| formula | symmetry | system | functional | remark | result |
|---|---|---|---|---|---|
| Zr5Sb3S | P6_3/mcm | - | r²SCAN | - | bandwidth of hyperbolic dispersion 0.00 eV; interband ε_2 averaged over 800–2500 nm 39 |
| hexagonal trisodium phosphide | - | - | r²SCAN | - | electron effective mass for density of states calculations 0.15 m_e; N_C (300 K) 1.4e+18 per cm³; energy of the next conduction band above the lowest one 2.09 eV; m_h* 2.1 m_e; density of states effective mass of holes 4.5 m_e; valence band effective density of states N_v at room temperature 2.4e+20 per cm³ |
| Ni3Cu | R-3m | - | r2SCAN + spin-orbit coupling | - | orbital moment of Ni for c-axis magnetisation 0.044 μ_B; Ni orbital moment for magnetization along the a axis 0.045 μ_B |
| ZnMgTe2 | I-42d | - | r²SCAN | - | hole effective mass in the Fröhlich model 0.70 m_e; Fröhlich-model mass m* of conduction electrons 0.16 m_e |
| A15 GaCr3 | Pm-3n | - | revPBE+D3 | - | Cr spin magnetic moment m_s 0.00 μ_B |
| ThPbCs2S4 | P2/m | - | r2SCAN+rVV10 | - | E_above_hull 0.0 meV atom⁻¹; atomisation energy per atom 4.56 eV per atom; mass per unit volume 5.46 g/cm^3; formation energy per atom including spin-orbit coupling -1.609 eV per atom |
| rhombohedral Sr2NI (0001) covered by hexagonal Ru (0001) | - | - | r2SCAN+rVV10 | this method failed a lab check: work of separation | work of separation (WoS) 0.591 J/m^2 |
| PbNiMo2O8 | P-3m1 | - | HSE06 | - | largest unsigned sphere-projected magnetic moment among nickel sites 1.73 μ_B |
| CuPdCo4 | P-6 | on the lattice of Co4NiCu | LDA | - | DOS near E_F (about ±0.2 eV) 0.864 states/eV per atom; spin polarisation of the electronic states near the Fermi level -65.70 %; max. atomic spin moment m_s 1.614 μ_B; magnetocrystalline anisotropy K per atom (K > 0 for an easy axis) 0.035 meV atom⁻¹; MAE density (easy axis if positive) 0.559 MJ/m³; orbital magnetic moment μ_L of the most magnetic species 0.062 μ_B |
| ScI3 | R-3 | +3% biaxial strain in the (0001) plane | PET-OMat-S+D3(BJ) (machine-learned potential) | - | strain energy per atom 8.310 meV atom⁻¹; ⟨σ_∥⟩ (tension positive) 1.093 GPa |
| Tl3UNp2Te6 | C2/m | - | r2SCAN+rVV10 | - | average electron effective mass 0.52 m_e |
| Ir2RhLa5 | Cmcm | - | r²SCAN | - | V/N 34 Å³ per atom |
| Ge2SiAs3 | C2/m | - | r2SCAN+rVV10 shifted to the HSE06 gap | - | refractive index n at 16° from [100] (λ = 589 nm) 3.97; b-axis refractive index at 589 nm 4.08; principal refractive index at 589 nm (axis inclined 30° to c) 4.10 |
| Pt3PdHf2 | Pmc2_1 | - | r²SCAN | - | optical dielectric constant (real part, 633 nm) 2.1; ε″(633 nm) 24 |
| Ba2Ge2Bi | C2/m | - | r²SCAN | - | mass per unit volume 6.22 g/cm^3; ΔE vs. competing phases 56 meV atom⁻¹; atomisation energy per atom 3.58 eV per atom; D(E_F) 0.14 per eV per atom |
| orthorhombic perovskite yttrium orthocobaltite | - | yttrium vacancy | r2SCAN with HSE06 band edges | further charges may be stable | emission bandwidth at room temperature for hole capture by a center of charge 0 0.28 eV |
| Ta3GaN6 | C2 | - | r²SCAN | - | mass per unit volume 9.34 g/cm^3; ΔE vs. competing phases 169 meV atom⁻¹; atomisation energy per atom 6.52 eV per atom |
| C10H8Cl2AgI2N2 | P-1 | -3.6% biaxial strain in the (001) plane | r2SCAN+D3(BJ) | - | largest Cl–ligand distance in the first coordination shell 2.647 angstrom; out-of-plane strain normal to (001) 2.425 % |
| La2ScPd4Sn3 | P-4m2 | - | r²SCAN | - | intensity reflection coefficient at 450 nm 39 %; intensity reflection coefficient at 550 nm 46 %; intensity reflection coefficient at 633 nm 49 %; intensity reflection coefficient at 650 nm 51 % |
| Ba4CuAuBi2 | P4/mmm | - | GGA-PBEsol | without LO-TO splitting | ω_max(Γ) 105 cm-1 |
| ZnCd2Se3 | Imm2 | - | r2SCAN + spin-orbit coupling | - | thermopower S (undoped, a direction, 600 K) -656 μV K⁻¹; thermopower S (undoped, a direction, 900 K) -435 μV K⁻¹; intrinsic Seebeck coefficient along the b axis at 600 K -778 μV K⁻¹; intrinsic Seebeck coefficient along the b axis at 900 K -505 μV K⁻¹; thermopower S (undoped, c direction, 600 K) -730 μV K⁻¹; thermopower S (undoped, c direction, 900 K) -474 μV K⁻¹ |
| CsBa2Fe2F11 | I4/mmm | - | r2SCAN+U | - | average Bader volume per Cs atom 36.9 Å³; average Bader volume per Ba atom 22.9 Å³; average Bader volume per Fe atom 7.2 Å³; average Bader volume per F atom 15.2 Å³ |
| BiSnRa4 | I4mm | - | r²SCAN | - | maximum atomic magnetic moment μ_max 0.05 μ_B; volume magnetization μ_0M 0.02 T; Fermi-level spin polarization magnitude 11 % |
| NbC2 (niobium dicarbide) | P6/mmm | - | LDA | - | DOS near E_F (about ±0.2 eV) 0.442 states/eV per atom; average v_F 8.494 10⁵ m/s |